Simulation summary

According to r2SCAN, Sr6NiPt in P-31c has a net spin moment (with spin-orbit coupling) of 0.07 μB per formula unit.

At the r2SCAN level, Ba3AuGa in C2/m shows a net spin moment (with spin-orbit coupling) of 0.23 μB per formula unit.

At the r2SCAN level, Ir2ScZr2 in Cmcm shows a net spin moment (with spin-orbit coupling) of 0.28 μB per formula unit.

At the r2SCAN level, CuLa3Pt in C2/m shows a net spin moment (with spin-orbit coupling) of 0.53 μB per formula unit.

According to r2SCAN, SbSn5Y8 in I-4 has a net spin moment (with spin-orbit coupling) of 0.90 μB per formula unit.

According to r2SCAN, BiCa5Rh2 in I4/mcm has a net spin moment (with spin-orbit coupling) of 0.42 μB per formula unit.